First-principles data

r2SCAN+U+rVV10 predicts that Al2FeCl8 (C2/m, No. 12) has an electron density of states mass of 24 m_e, an effective density of conduction states at 300 K of 2.9e+21 per cm³, a distance to the next conduction band of its spin of 0.16 eV, a hole density of states mass of 21 m_e, an effective density of valence states at 300 K of 2.3e+21 per cm³ and a distance to the next valence band of its spin of 0.35 eV.

r2SCAN+rVV10 gives (N2H6)(AsF3)F2 (Ama2) an electron density of states mass of 1.7 m_e, an effective density of conduction states at 300 K of 5.4e+19 per cm³, a distance to the next conduction band of 0.00 eV, a hole mass of 4.9 m_e, a hole density of states mass of 7.2 m_e and an effective density of valence states at 300 K of 4.8e+20 per cm³.

r2SCAN meta-GGA predicts that hexagonal Y2O2S has an electron density of states mass of 1.1 m_e, an effective density of conduction states at 300 K of 2.9e+19 per cm³, a distance to the next conduction band of 2.03 eV, a hole mass of 1.1 m_e, a hole density of states mass of 3.1 m_e and an effective density of valence states at 300 K of 1.4e+20 per cm³.

r2SCAN+U gives VSrF6 (P-1, No. 2) an electron density of states mass of 4.1 m_e, an effective density of conduction states at 300 K of 2e+20 per cm³, a distance to the next conduction band of its spin of 0.09 eV, a distance to the conduction bottom of the other spin of 0.76 eV, a hole mass of 37 m_e and a hole density of states mass of 19 m_e.

r2SCAN+rVV10 predicts that PuLiCsCl4 (P21/m, No. 11) has an electron density of states mass of 15 m_e, an effective density of conduction states at 300 K of 1.4e+21 per cm³, a distance to the next conduction band of its spin of 0.00 eV, a distance to the conduction bottom of the other spin of 0.82 eV, a hole density of states mass of 18 m_e and an effective density of valence states at 300 K of 1.9e+21 per cm³.

r2SCAN+rVV10 predicts that TiNpBa2S6 (Fm-3m, No. 225) has an electron density of states mass of 1.5 m_e, an effective density of conduction states at 300 K of 4.7e+19 per cm³, a distance to the next conduction band of its spin of 0.00 eV, a distance to the conduction bottom of the other spin of 0.20 eV, a hole mass of 0.91 m_e and a hole density of states mass of 0.52 m_e.

r2SCAN+U gives V6FeSb3O24 (R3, No. 146) an electron density of states mass of 1.4 m_e, an effective density of conduction states at 300 K of 4.3e+19 per cm³, a distance to the next conduction band of its spin of 0.14 eV, a distance to the conduction bottom of the other spin of 0.35 eV, a hole mass of 11 m_e and a hole density of states mass of 13 m_e.

r2SCAN meta-GGA predicts that RhAg2NaF6 (R-3, No. 148) has an electron density of states mass of 0.56 m_e, an effective density of conduction states at 300 K of 1e+19 per cm³, a distance to the next conduction band of 0.65 eV, a hole mass of 11 m_e, a hole density of states mass of 20 m_e and an effective density of valence states at 300 K of 2.2e+21 per cm³.

r2SCAN+rVV10 predicts that ZrHSeI (R3m) has an electron density of states mass of 4.1 m_e, an effective density of conduction states at 300 K of 2.1e+20 per cm³, a distance to the next conduction band of 0.47 eV, a hole mass of 0.95 m_e, a hole density of states mass of 3.1 m_e and an effective density of valence states at 300 K of 1.4e+20 per cm³.

r2SCAN meta-GGA predicts that LiLa2NpS6 (P21/c) has an electron density of states mass of 5.9 m_e, an effective density of conduction states at 300 K of 3.6e+20 per cm³, a distance to the next conduction band of its spin of 0.00 eV, a hole mass of 17 m_e, a hole density of states mass of 8.9 m_e and an effective density of valence states at 300 K of 6.6e+20 per cm³.

r2SCAN+rVV10 predicts that CsICl2 (R-3m) has an electron density of states mass of 2.9 m_e, an effective density of conduction states at 300 K of 1.2e+20 per cm³, a distance to the next conduction band of 3.50 eV, a hole mass of 1.5 m_e, a hole density of states mass of 3.9 m_e and an effective density of valence states at 300 K of 1.9e+20 per cm³.

r2SCAN+rVV10 predicts that C14H16N2O6S2 (P21/c) has an electron density of states mass of 11 m_e, an effective density of conduction states at 300 K of 9.4e+20 per cm³, a distance to the next conduction band of 0.00 eV, a hole mass of 13 m_e, a hole density of states mass of 8.2 m_e and an effective density of valence states at 300 K of 5.9e+20 per cm³.

r2SCAN+rVV10 gives KSrPrBr6 (P-31c) an electron density of states mass of 6.7 m_e, an effective density of conduction states at 300 K of 4.4e+20 per cm³, a distance to the next conduction band of 0.00 eV, a hole mass of 2.8 m_e, a hole density of states mass of 4.0 m_e and an effective density of valence states at 300 K of 2e+20 per cm³.

r2SCAN meta-GGA predicts that Sn2PdNiZr2 (Pm, No. 6) has an electron density of states mass of 0.67 m_e, an effective density of conduction states at 300 K of 1.4e+19 per cm³, a distance to the next conduction band of 0.17 eV, a hole mass of 1.1 m_e, a hole density of states mass of 1.9 m_e and an effective density of valence states at 300 K of 6.7e+19 per cm³.

r2SCAN+U gives VBO3 (P21/m) an electron density of states mass of 6.4 m_e, an effective density of conduction states at 300 K of 4.1e+20 per cm³, a distance to the next conduction band of its spin of 0.00 eV, a distance to the conduction bottom of the other spin of 1.23 eV, a hole mass of 7.0 m_e and a hole density of states mass of 12 m_e.

r2SCAN meta-GGA predicts that La2MnO2Se2 (P-4m2) has an electron density of states mass of 1.0 m_e, an effective density of conduction states at 300 K of 2.5e+19 per cm³, a distance to the next conduction band of its spin of 0.04 eV, a hole mass of 2.1 m_e, a hole density of states mass of 7.0 m_e and an effective density of valence states at 300 K of 4.6e+20 per cm³.

r2SCAN+rVV10 predicts that C10H8O2 (P21) has an electron density of states mass of 4.7 m_e, an effective density of conduction states at 300 K of 2.6e+20 per cm³, a distance to the next conduction band of 0.00 eV, a hole mass of 3.8 m_e, a hole density of states mass of 4.4 m_e and an effective density of valence states at 300 K of 2.3e+20 per cm³.

r2SCAN meta-GGA predicts that CsBO2 (R-3c, No. 167) has an electron density of states mass of 0.54 m_e, an effective density of conduction states at 300 K of 9.9e+18 per cm³, a distance to the next conduction band of 1.51 eV, a hole mass of 13 m_e, a hole density of states mass of 13 m_e and an effective density of valence states at 300 K of 1.1e+21 per cm³.

r2SCAN+rVV10 predicts that C9H18N2O3S (P-1, No. 2) has an electron density of states mass of 3.2 m_e, an effective density of conduction states at 300 K of 1.4e+20 per cm³, a distance to the next conduction band of 0.17 eV, a hole mass of 37 m_e, a hole density of states mass of 19 m_e and an effective density of valence states at 300 K of 2.1e+21 per cm³.

r2SCAN meta-GGA gives Pb2Ag2RbF7 (Immm, No. 71) an electron density of states mass of 0.52 m_e, an effective density of conduction states at 300 K of 9.5e+18 per cm³, a distance to the next conduction band of 3.34 eV, a hole mass of 1.5 m_e, a hole density of states mass of 5.0 m_e and an effective density of valence states at 300 K of 2.8e+20 per cm³.

r2SCAN+U+rVV10 gives Mo2WCl12 (P-31m, No. 162) an electron density of states mass of 5.8 m_e, an effective density of conduction states at 300 K of 3.5e+20 per cm³, a distance to the next conduction band of its spin of 0.22 eV, a hole mass of 7.8 m_e, a hole density of states mass of 13 m_e and an effective density of valence states at 300 K of 1.2e+21 per cm³.

r2SCAN+U predicts that BaNiS2O8 (C2/m, No. 12) has an electron density of states mass of 20 m_e, an effective density of conduction states at 300 K of 2.2e+21 per cm³, a distance to the next conduction band of its spin of 0.04 eV, a hole mass of 5.1 m_e, a hole density of states mass of 6.1 m_e and an effective density of valence states at 300 K of 3.8e+20 per cm³.

r2SCAN+rVV10 predicts that Ce4O4Br3Cl (Amm2, No. 38) has an electron density of states mass of 1.2 m_e, an effective density of conduction states at 300 K of 3.3e+19 per cm³, a distance to the next conduction band of its spin of 0.09 eV, a distance to the conduction bottom of the other spin of 0.53 eV, a hole mass of 26 m_e and a hole density of states mass of 10 m_e.

r2SCAN+U predicts that FeMoO4Cl (P4/nmm) has an electron density of states mass of 8.3 m_e, an effective density of conduction states at 300 K of 6e+20 per cm³, a distance to the next conduction band of its spin of 0.00 eV, a hole mass of 5.9 m_e, a hole density of states mass of 8.6 m_e and an effective density of valence states at 300 K of 6.3e+20 per cm³.